First-principles data

MgY₃La₂ [P1̄] by r²SCAN -> states at the Fermi level per eV per atom of its element (La 5d) 1.01, states at the Fermi level per eV per atom of its element (La 4f) 0.11, states at the Fermi level per eV per atom of its element (Y 4d) 1.19
InAuSc [P6₃/mmc] by r²SCAN -> states at the Fermi level per eV per atom of its element (Sc 3d) 0.77, states at the Fermi level per eV per atom of its element (Au 5d) 0.085, states at the Fermi level per eV per atom of its element (In 5s) 0.051, states at the Fermi level per eV per atom of its element (In 5p) 0.29
Pd₃LaO₄ [Pm3̄n] by r²SCAN -> states at the Fermi level per eV per atom of its element (La 5d) 0.026, states at the Fermi level per eV per atom of its element (La 4f) 0.042, states at the Fermi level per eV per atom of its element (Pd 4d) 0.62, states at the Fermi level per eV per atom of its element (O 2p) 0.19
SnPt₆Sr₂Si [C2/m] by r²SCAN -> states at the Fermi level per eV per atom of its element (Sr 4d) 0.14, states at the Fermi level per eV per atom of its element (Pt 5d) 0.20, states at the Fermi level per eV per atom of its element (Sn 5s) 0.027, states at the Fermi level per eV per atom of its element (Sn 5p) 0.33, states at the Fermi level per eV per atom of its element (Si 3p) 0.25
W₃Zr₂Si₄ [Pnma] by r²SCAN -> states at the Fermi level per eV per atom of its element (Zr 4d) 0.62, states at the Fermi level per eV per atom of its element (W 5d) 0.75, states at the Fermi level per eV per atom of its element (Si 3p) 0.11
Pd₁₂Mg₃Sb [P4/mmm] by r²SCAN -> states at the Fermi level per eV per atom of its element (Pd 4d) 0.78, states at the Fermi level per eV per atom of its element (Sb 5s) 0.030, states at the Fermi level per eV per atom of its element (Sb 5p) 0.26
Co₃Th₃Sb₄ [I4̄3d] by r²SCAN -> states at the Fermi level per eV per atom of its element (Th 6d) 0.51, states at the Fermi level per eV per atom of its element (Th 5f) 0.24, states at the Fermi level per eV per atom of its element (Co 3d) 1.52, states at the Fermi level per eV per atom of its element (Sb 5s) 0.015, states at the Fermi level per eV per atom of its element (Sb 5p) 0.28
Ir₄HfY₂Ge₃ [P4̄m2] by r²SCAN -> states at the Fermi level per eV per atom of its element (Y 4d) 0.48, states at the Fermi level per eV per atom of its element (Hf 5d) 0.53, states at the Fermi level per eV per atom of its element (Ir 5d) 0.30, states at the Fermi level per eV per atom of its element (Ge 4s) 0.034, states at the Fermi level per eV per atom of its element (Ge 4p) 0.28